Simulation summary

* Ti12Sb3Te in Pmmm: r²SCAN mean Bader charge (Ti) 0.59 e, mean Bader charge (Sb) -1.80 e, mean Bader charge (Te) -1.66 e
* KLiCuTaS4 in Ama2: r²SCAN shear modulus 7 GPa, Young's modulus 19 GPa
* ordered Ga0.8Al0.2P0.6As0.4 in Cm, Ge replacing As (Ge_As) (next to 4 Ga), 1 in every 6 substituted: HSE calculated widest gap near the Fermi level 1.494 eV, calculated gap between filled and empty levels 0.000 eV
* ScMgBa2Se5 in Cmc2_1: HSE calculated band gap 0.0 eV
* Cu3Rh2Y in P6/mmm: r²SCAN plasma frequency 4.21 eV, rms Fermi velocity 3.44 ×10⁵ m/s, resistivity times mean free path 12.1 ×10⁻¹⁶ Ω m², lowest plasma frequency 3.93 eV, highest plasma frequency 4.73 eV, resistivity times mean free path along best axis 9.54 ×10⁻¹⁶ Ω m²
* CdZr3H in Pm-3m: r²SCAN permittivity at 633 nm (ε1) -10, permittivity at 633 nm (ε2) 17
* Cu2KCs2Br6 in C2/m: HSE calculated gap of one spin 4.55 eV
* BiCa2O4 in Fd-3m: r²SCAN electron density of states mass 1.0 m_e, effective density of conduction states at 300 K 2.7e+19 per cm³, distance to the next conduction band of its spin 0.22 eV, hole mass 3.1 m_e, hole density of states mass 4.5 m_e, effective density of valence states at 300 K 2.4e+20 per cm³
* CuPtMg4Ge2 in P-6m2: BEEF-vdW density of states within about 0.2 eV of the Fermi level 0.358 states/eV per atom
* TiU3Tl2O12 in R-3m: r2SCAN shifted to the HSE06 gap with spin–orbit coupling refractive index at long wavelengths 2.11, electronic permittivity 4.44, refractive index at 589 nm 2.18, birefringence at long wavelengths 0.038, birefringence at 589 nm 0.031, Abbe number 19
* BiCu2Pd5Sr2 in P4/mbm: r²SCAN interband ε2 (0.5 eV) 35, interband ε2 (0.75 eV) 31, interband ε2 (1 eV) 22, interband ε2 (1.25 eV) 26, interband ε2 (1.5 eV) 30, interband ε2 (2 eV) 22
* CuZn2GaTe4 in I-42m, electrons: HSE06 with spin–orbit coupling highest power factor over relaxation time (with a coefficient of at least 100 microvolt per K, 300 K) 5.7 ×10¹⁰ W/(m K² s), highest power factor over relaxation time (with a coefficient of at least 100 microvolt per K, 600 K) 21 ×10¹⁰ W/(m K² s)
* AcFe2RhO8 in P2/m: r2SCAN with spin–orbit coupling orbital moments (spins along [3 0 −2], Fe) 0.024 μB, orbital moments (spins along [3 0 −2], Rh) -0.017 μB, orbital moments (spins along b, Fe) 0.021 μB, orbital moments (spins along b, Rh) 0.049 μB
* GaCoFeTi in F-43m: HSE calculated least direct gap 1.04 eV, calculated band gap with spin-orbit coupling 1.01 eV, calculated least direct gap with spin-orbit coupling 1.01 eV
* MoMnInC in P-3m1: r2SCAN with spin–orbit coupling magnetic anisotropy constant 0.39 MJ/m³, magnetic anisotropy field 1.9 T, magnetic hardness parameter 1.37, bound on the energy product 52 kJ/m³, spin magnetisation 0.51 T
* Ni2O(PO4) in Pnma: r2SCAN+U magnetisation 0.42 T, spin polarisation at Fermi level 100 %
* ScAlSi in Cmcm: r²SCAN shear modulus 73.1 GPa, Young's modulus 177 GPa, Poisson ratio 0.21, density 3.22 g/cm³, hydrostatic bulk modulus 103 GPa, universal anisotropy index 0.23
* CoMg13(001) surface in C2/m, terminated by half a layer of Mg over Mg and 2 Mg: r²SCAN tensile surface stress averaged over directions 0.7 N/m
* AgMg2AlTe4 in I-42m, (102) surface: r²SCAN surface energy 0.4 J/m²
* RuAlAcO6 in P-31c: r²SCAN energy above hull 26 meV/atom, cohesive energy 5.79 eV/atom, density 6.31 g/cm³, formation energy with spin-orbit coupling -2.401 eV/atom
* Cu6AgGa in P-6m2: r²SCAN plasma frequency 6.96 eV, rms Fermi velocity 9.59 ×10⁵ m/s, resistivity times mean free path 10.3 ×10⁻¹⁶ Ω m², lowest plasma frequency 6.41 eV, highest plasma frequency 7.94 eV, resistivity times mean free path along best axis 8.15 ×10⁻¹⁶ Ω m²
* Ni3Sn-type Al3La in P6_3/mmc: r²SCAN rms displacement at 298 K (La, c) 0.076 Å, rms displacement at 298 K (La, perpendicular to c) 0.077 Å, rms displacement at 298 K (Al, c) 0.081 Å, rms displacement at 298 K (Al, perpendicular to c) 0.095 Å
* ZnPd14Rh in Amm2: r²SCAN calculated band gap 0.0 eV
* V4Ni2O9 in Cc: r2SCAN+U (remark: without LO-TO splitting) top optical phonon 677 cm⁻¹
* Al4N2AsSb in Pmm2, +2% (100) biaxial strain, out-of-plane dimension fixed: GGA-PBEsol (remark: doubtful: the k-mesh, or the interpolation on it, may be too coarse) energy relative to the unstrained cell 9.233 meV/atom, mean in-plane stress, positive in tension 3.846 GPa
* Pnma Ni2Ge(001)/Immm LiC(101) stack: r2SCAN+rVV10 shortest distance across 1.86 Å, interface dipole 1.98 eV
* SiI3 in R-3: HSE calculated least direct gap 3.79 eV, calculated band gap with spin-orbit coupling 3.53 eV, calculated least direct gap with spin-orbit coupling 3.61 eV
* ordered Mg0.25Hg0.5Cd0.25Te in I-42m, temperature: 300, grain: 20, mass of: Hg, mass: 112.4: Boltzmann equation in r2SCAN, with Hg's mass set to 112.4 mean lattice thermal conductivity at 300 K by the Boltzmann equation in r2SCAN, with one element's mass changed 1.06 W/(m K), lattice thermal conductivity in its best direction at 300 K by the Boltzmann equation in r2SCAN, with one element's mass changed 1.11 W/(m K), lattice thermal conductivity in its worst direction at 300 K by the Boltzmann equation in r2SCAN, with one element's mass changed 0.97 W/(m K), ratio of the best direction's lattice thermal conductivity to the worst's at 300 K by the Boltzmann equation in r2SCAN, with one element's mass changed 1.14, mean lattice thermal conductivity with one isotope of each element at 300 K by the Boltzmann equation in r2SCAN, with one element's mass changed 1.07 W/(m K), mean width of the phonons, as a share of their frequency, at 300 K by the Boltzmann equation in r2SCAN, with one element's mass changed 4.51 %
* crystalline VC on amorphous ZrO2 with 7 O/nm² between them: r2SCAN with HSE06 band edges (remark: a learned potential made the glass; doubtful) hole barrier 3.646 eV
* AlGaSc(010) surface in Pnma, film 8.1 angstroms in thickness: r²SCAN work function 4.2 eV
* In3RhSr3Ge2 in P-62m: HSE calculated band gap 0.0 eV
* Ti4MnGaAl2 in P4/mmm, (101) surface: r²SCAN surface energy 1.9 J/m²